According to r2SCAN+rVV10, BaCu2Sb4 [Fddd] has a permittivity at 633 nm (ε1) of 10 and a permittivity at 633 nm (ε2) of 15.
According to DFT-r2SCAN, gallium(II) oxide [P4_12_12, tetragonal] has an electron density of states mass of 2.2 m_e, an effective density of conduction states at 300 K of 8.2e+19 per cm³, a distance to the next conduction band of 0.00 eV, a hole mass of 7.8 m_e, a hole density of states mass of 17 m_e and an effective density of valence states at 300 K of 1.7e+21 per cm³.
At the AM05 level, monoclinic gallium sesquioxide (+2% biaxial strain in the (001) plane, other dimensions held) shows a theoretical smallest direct gap of 2.034 eV. In the lab, unstrained Ga2O3 (β, C2/m) shows a smallest direct gap of 4.9 eV (ARPES).
At the DFT-HSE06 level, the (In_Si–As_Si) defect complex in elemental silicon-I shows a binding energy (positive if they attract) (As_Si(+1) + In_Si(-1) → As_Si–In_Si(0)) of 0.81 eV.
According to DFT-r2SCAN, Cu2Al [P-3m1] has a states at the Fermi level of 0.23 per eV per atom.
At the DFT-r2SCAN level, the (001) surface of LaPt2B2C [I4/mmm] (ending in half a plane of Pt over B) shows a surface energy of 1.63 J/m².
At the r2SCAN shifted to the HSE06 gap level, CsK2ScF6 [P2_1/c, monoclinic] shows an onset of direct absorption at 1 per μm of 8.64 eV, a theoretical onset above band gap of 0.25 eV, an onset of direct absorption at 10 per μm of 9.29 eV, a direct absorption at 589 nm of 0.00 per μm and an efficiency of an ideal solar cell 0.5 μm thick by direct absorption of 0.0 %.
According to DFT-r2SCAN, K3TlY2O6 [C2/m, monoclinic] has a distance to the next valence band of 0.00 eV.
According to DFT-r2SCAN, ScZrPd2Zn2 [P-3m1, trigonal] has a unscreened plasma energy of free electrons of 4.34 eV, a least unscreened plasma energy over polarisations of 4.20 eV, a lowest plasmon of 12.25 eV, a plasmonic quality −ε1/ε2 at 633 nm of 0.22, a sunlight absorbed by an opaque piece of 37 % and a daylight through a 10 nm film of 26 %.
According to DFT-r2SCAN, Nb3Mn8Fe [P3m1] has a plasma frequency of 1.05 eV, a rms Fermi velocity of 1.01 ×10⁵ m/s, a resistivity times mean free path of 50.4 ×10⁻¹⁶ Ω m², a lowest plasma frequency of 0.96 eV, a highest plasma frequency of 1.10 eV and a resistivity times mean free path along best axis of 46.7 ×10⁻¹⁶ Ω m².
At the r2SCAN+U level, Sr3Co2WO9 [C2/m] shows an electron density of states mass of 1.5 m_e, an effective density of conduction states at 300 K of 4.6e+19 per cm³, a distance to the next conduction band of its spin of 0.14 eV, a distance to the conduction bottom of the other spin of 0.42 eV, a hole mass of 1.2 m_e and a hole density of states mass of 2.5 m_e.
According to r2SCAN+rVV10, a-N0.519Si0.434H0.047 (ρ = 2.8 g/cm³) (remark: a learned potential made the glass; this method failed its lab check; its conductivities tend to be low) has a Allen-Feldman thermal conductivity at 300 K of 1.29 W/(m K) and a thermal diffusivity at 300 K of 0.645 mm²/s.
According to r2SCAN and r2SCAN+rVV10, Cs2SnAs2 [Ibam, orthorhombic] has a static dielectric constant of 10.2.
At the DFT-r2SCAN level, CeRuSi [P4/nmm] shows a resistivity times mean free path along worst axis of 16.7 ×10⁻¹⁶ Ω m² and a spin polarisation of current of -28 %.
According to r2SCAN+U, CuNiAuO4 [Imma, orthorhombic] has a mean Bader charge (Cu) of 0.95 e, a mean Bader charge (Ni) of 1.34 e, a mean Bader charge (Au) of 1.53 e and a mean Bader charge (O) of -0.95 e.
At the PET-OMAD-S (machine-learned potential) level, CdGaBiTe [R3m] shows a bulk modulus of 40 GPa.